Computed values

According to r2SCAN+rVV10, Ag2CsS3SeV (Pna21) has a conventional cell volume (Z = 4) of 856.3 Å³.

According to DFT-PBEsol, CsSrSb (P63/mmc) has a conventional cell volume (6 atoms) of 225.7 Å³.

According to WC, barium zirconium telluride (Ba2ZrTe4) (I4/mmm) has a conventional cell volume of 527.9 Å³ and a number of atoms in the cell of 14.

At the EAM (force field) level, intermetallic Co2Pd2Cu (I4mm) shows a conventional cell volume (10 atoms) of 129.0 Å³.

According to rev-vdW-DF2, GeO3Ti (P4mm) has a conventional cell volume of 63.10 Å³ and a number of atoms in the cell of 5.

At the PET-OMat-S (machine-learned potential) level, Cd4STe3 (C2/m) shows a conventional cell volume of 431.8 Å³, a number of formula units Z of 2 and a volume per atom of 26.99 Å³.

According to DFT-HSE06, intermetallic Mg3ZnZr4Rh4 (I4mm) has a conventional cell volume of 420.6 Å³ and a number of atoms in the cell of 24.

According to DFT (LDA), lead tin selenide (Pb2SnSe3) (P-3m1) has a conventional cell volume (6 atoms) of 160.8 Å³.

At the PET-OMAD-S (machine-learned potential) level, Br2ClCs3 (P-3m1) shows a conventional cell volume (6 atoms) of 219.8 Å³.

At the WC level, magnesium tin selenide (Mg2SnSe4) (I-42m) shows a conventional cell volume of 393.2 Å³ and a number of atoms in the cell of 14.

According to rev-vdW-DF2, HfS2Te2W (P-3m1) has a conventional cell volume (12 atoms) of 266.7 Å³.

At the DFT-r2SCAN level, intermetallic TiFeAl (Pnma) shows a conventional cell volume (12 atoms) of 175.1 Å³.